DFT results

Within r2SCAN, Mn<sub>2</sub>TiN<sub>3</sub> (space group I4/mmm, no. 139) is found to have a volume of the unit cell (12 atoms) of 112.7 Å³ and a volume per atom of 9.390 Å³. GeTiO<sub>4</sub> (space group Pmn2<sub>1</sub>, no. 31) was studied in PBEsol, where its volume of the unit cell (12 atoms) equals 118.9 Å³. Within r2SCAN, Mo<sub>3</sub>Mn<sub>8</sub>Ru (space group P3m1, no. 156) is found to have a volume of the unit cell of 158.4 Å³ and a number of formula units Z of 1. BaAu<sub>2</sub>Sb<sub>2</sub> (space group P2<sub>1</sub>/m, no. 11) was studied in TM, where its volume of the unit cell equals 257.7 Å³, its number of atoms in the cell equals 10 and its volume per atom equals 25.77 Å³. Within AM05, 2H-silicon carbide (space group P6<sub>3</sub>mc, no. 186) is found to have a volume of the unit cell (Z = 2) of 41.31 Å³. CrMoF<sub>6</sub> (space group R-3, no. 148) was studied in r2SCAN, where its volume of the unit cell (hexagonal axes, 24 atoms) equals 299.3 Å³ and its volume per atom equals 12.47 Å³. Within r2SCAN+U, LiNi<sub>2</sub>MnO<sub>4</sub> (space group I4/mcm, no. 140) is found to have a volume of the unit cell (Z = 4) of 283.8 Å³. Within PET-OMat-S (machine-learned potential), Ir<sub>3</sub>Fe<sub>2</sub>Ni<sub>2</sub> (space group Cmcm, no. 63) is found to have a volume of the unit cell (28 atoms) of 357.3 Å³ and a volume per atom of 12.76 Å³. H4MgCdO4 (space group C2/m) was studied in PBE+D3(BJ), where its volume of the unit cell equals 179.2 Å³ and its number of formula units Z equals 2. Within rVV10, L21-TiNi<sub>2</sub>Al is found to have a volume of the unit cell of 206.9 Å³ and a number of formula units Z of 4. GaBiTe<sub>2</sub> (space group C2/m, no. 12) was studied in r2SCAN, where its volume of the unit cell equals 248.7 Å³, its number of formula units Z equals 2 and its volume per atom equals 31.09 Å³. YAl<sub>3</sub>O<sub>6</sub> (space group R3, no. 146) was studied in PBEsol, where its volume of the unit cell (hexagonal axes) equals 288.2 Å³, its number of atoms in the cell equals 30 and its volume per atom equals 9.608 Å³. Within r2SCAN, Mg<sub>2</sub>Co<sub>5</sub>GaB<sub>2</sub> (space group P4/mbm, no. 127) is found to have a volume of the unit cell of 210.8 Å³ and a number of formula units Z of 2. Within r2SCAN, KFe2S3 (space group Cmcm) is found to have a volume of the unit cell of 552.2 Å³ and a number of formula units Z of 4. Within PBEsol, Mg<sub>2</sub>Au<sub>3</sub>AgHg<sub>3</sub> (space group Cm, no. 8) is found to have a volume of the unit cell (Z = 2) of 329.7 Å³. Within r2SCAN+SOC, AgHg2InSe3S (space group Cm) is found to have a volume of the unit cell (Z = 2) of 443.1 Å³. Within LDA, PdSbAs (space group Pmn2<sub>1</sub>, no. 31) is found to have a volume of the unit cell (6 atoms) of 122.9 Å³. stannous chloride (space group Fm-3m, no. 225) was studied in r2SCAN+rVV10, where its volume of the unit cell equals 323.9 Å³, its number of formula units Z equals 4 and its volume per atom equals 26.99 Å³. Ag2GeSTe2 (space group Cmc21) was studied in r2SCAN, where its volume of the unit cell equals 671.0 Å³, its number of atoms in the cell equals 24 and its volume per atom equals 27.96 Å³. Au<sub>4</sub>CuSn<sub>3</sub> (space group Pmm2, no. 25) was studied in PBEsol, where its volume of the unit cell equals 167.2 Å³ and its number of formula units Z equals 1. V<sub>6</sub>RhGa (space group Pm-3, no. 200) was studied in PET-OMAD-S (machine-learned potential), where its volume of the unit cell equals 105.1 Å³ and its number of atoms in the cell equals 8. Rh4Sn3Pb5 (space group P-43m) was studied in HSE06, where its volume of the unit cell (12 atoms) equals 272.9 Å³. Within vdW-DF2, YCoH<sub>6</sub> (space group R-3m, no. 166) is found to have a volume of the unit cell (hexagonal axes, Z = 3) of 191.2 Å³. Within GFN1-xTB (tight binding), tungsten trisulfide (space group Pm-3m, no. 221) is found to have a volume of the unit cell (Z = 1) of 101.8 Å³ and a volume per atom of 25.44 Å³.